Simulation summary

r2SCAN meta-GGA gives SbB3O6 in P213 a magnetic moment of 0.00 μB/formula unit.
HSE06 hybrid DFT gives BaCrTeO$_{6}$ in C2 a magnetic moment of 0.00 μB/formula unit.
r2SCAN meta-GGA gives KBi$_{3}$O$_{5}$ in Pc a magnetic moment of 0.00 μB/formula unit.
r2SCAN meta-GGA gives Cs2BaOsO6 in Fm-3m a magnetic moment of 0.00 μB/formula unit.
r2SCAN meta-GGA predicts that clinopyroxene NaFeGe$_{2}$O$_{6}$ (remark: not the ground state) has a magnetic moment of 5.0 μB/formula unit.
GGA-PBEsol predicts that α-gallium phosphate has a magnetic moment of 0.00 μB/formula unit.
r2SCAN+rVV10 predicts that YC in Pna21 has a magnetic moment of 0.00 μB/formula unit.
r2SCAN meta-GGA predicts that CaSnF6 in Fm-3m has a magnetic moment of 0.00 μB/formula unit.
r2SCAN+rVV10 gives ZnCo$_{2}$Se$_{4}$ in C2/m a magnetic moment of 0.00 μB/formula unit.
mBEEF predicts that CaCuMnGe$_{2}$ in I$\bar{4}$m2 (remark: other calculations of this phase find no net moment) has a magnetic moment of 3.93 μB/formula unit.
r2SCAN meta-GGA predicts that CaPd$_{2}$Bi$_{2}$ in P4/nmm has a magnetic moment of 0.00 μB/formula unit.
r2SCAN+rVV10 predicts that Rb2Ni3As4 in Fmmm has a magnetic moment of 0.03 μB/formula unit.